Computed values

Within r²SCAN+U, MnTi3(PO4)6 [R3] is found to have a plasma frequency of 0.28 eV, a rms Fermi velocity of 0.46 ×10⁵ m/s, a resistivity times mean free path of 313 ×10⁻¹⁶ Ω m², a lowest plasma frequency of 0.27 eV, a highest plasma frequency of 0.28 eV and a resistivity times mean free path along best axis of 305 ×10⁻¹⁶ Ω m².